* C36 Laves phase MgNi2: r2SCAN unscreened free-electron (Drude) plasma energy 3.48 eV, minimum unscreened plasma energy over polarizations 2.29 eV, lowest-energy plasmon 11.37 eV, plasmonic figure of merit −ε′/ε″ at 633 nm 0.60, solar absorptance of an opaque sample 33 %, visible transmittance T_vis at a film thickness of 10 nm 27 %
* LaPdAu11 [C2/m]: r2SCAN unscreened free-electron (Drude) plasma energy 4.26 eV, minimum unscreened plasma energy over polarizations 3.36 eV, plasmonic figure of merit −ε′/ε″ at 633 nm 0.43, solar absorptance of an opaque sample 35 %, visible transmittance T_vis at a film thickness of 10 nm 29 %, spectral width of the indefinite-permittivity range 0.00 eV
* Ag7Al3 [Pm]: r2SCAN unscreened free-electron (Drude) plasma energy 6.87 eV, minimum unscreened plasma energy over polarizations 6.00 eV, plasmonic figure of merit −ε′/ε″ at 633 nm 1.2, solar absorptance of an opaque sample 22 %, visible transmittance T_vis at a film thickness of 10 nm 27 %, spectral width of the indefinite-permittivity range 0.00 eV
* tetragonal LaMg4Pt2 [P4_2/mnm]: r2SCAN unscreened free-electron (Drude) plasma energy 4.21 eV, minimum unscreened plasma energy over polarizations 3.88 eV, lowest-energy plasmon 11.14 eV, plasmonic figure of merit −ε′/ε″ at 633 nm 0.45, solar absorptance of an opaque sample 35 %, visible transmittance T_vis at a film thickness of 10 nm 28 %
* orthorhombic La3PS2 [Immm]: r²SCAN+rVV10 unscreened free-electron (Drude) plasma energy 4.83 eV, minimum unscreened plasma energy over polarizations 4.61 eV, lowest-energy plasmon 1.80 eV, width of the transparent region above the plasmon frequency 0.20 eV, solar absorptance of an opaque sample 49 %, visible transmittance T_vis at a film thickness of 10 nm 80 %
* CaCu6As4 [I4/mmm]: r2SCAN unscreened free-electron (Drude) plasma energy 4.40 eV, minimum unscreened plasma energy over polarizations 4.01 eV, lowest-energy plasmon 15.61 eV, plasmonic figure of merit −ε′/ε″ at 633 nm 0.03, solar absorptance of an opaque sample 49 %, visible transmittance T_vis at a film thickness of 10 nm 44 %
* tetragonal BaIn4Ga3 [P4/mmm]: r2SCAN unscreened free-electron (Drude) plasma energy 5.02 eV, minimum unscreened plasma energy over polarizations 2.84 eV, lowest-energy plasmon 11.31 eV, plasmonic figure of merit −ε′/ε″ at 633 nm 0.14, solar absorptance of an opaque sample 32 %, visible transmittance T_vis at a film thickness of 10 nm 15 %
* tetragonal HfRuGa5 [P4/mmm]: r2SCAN unscreened free-electron (Drude) plasma energy 5.46 eV, minimum unscreened plasma energy over polarizations 4.74 eV, lowest-energy plasmon 15.22 eV, solar absorptance of an opaque sample 42 %, visible transmittance T_vis at a film thickness of 10 nm 28 %, spectral width of the indefinite-permittivity range 0.00 eV
* cubic TaCoNiGa [F-43m]: r2SCAN unscreened free-electron (Drude) plasma energy 1.62 eV, lowest-energy plasmon 16.79 eV, solar absorptance of an opaque sample 48 %, visible transmittance T_vis at a film thickness of 10 nm 29 %, average interband ε₂ between 800 and 2500 nm 40